Simulation summary

DFT (PBEsol) gives Ni2Cu4Sn7Sb [Pm] an average distance d_avg from Sn to the 6 nearest atoms of 2.761 Å and an average distance d_avg from Sb to the 6 nearest atoms of 2.802 Å.